Calculated properties

At the r2SCAN level, NaWSi2 [P21/c] shows a unit cell volume of 1165 Å³ and a number of formula units Z of 16.